r²SCAN run on NbVCoPt [Pmmm, No. 47] finished: interband imaginary permittivity ε″ at 0.5 eV = 74, interband imaginary permittivity ε″ at 0.75 eV = 68, interband imaginary permittivity ε″ at 1 eV = 54, interband imaginary permittivity ε″ at 1.25 eV = 44, interband imaginary permittivity ε″ at 1.5 eV = 40, interband imaginary permittivity ε″ at 2 eV = 27
r2SCAN+rVV10 with HSE06 band edges run on WC (10-10)/hexagonal CdSe (11-20) (remark: this method failed a lab check: a barrier's change between two metals on one substrate) finished: Schottky barrier height for electrons = 0.04 eV, Schottky barrier height for holes = 1.41 eV